{"compound": "hafnium molybdenum niobium nitride (HfMoNbN3)", "space_group": "No. 44", "method": "vdW-DF-C09", "cell volume [Å³]": 130.2, "number of atoms in the cell": 12}
{"compound": "MgCd4S2Te3", "space_group": "No. 160", "method": "PET-MAD-S 1.6 (machine-learned potential)", "cell volume (hexagonal axes, 30 atoms) [Å³]": 919.2}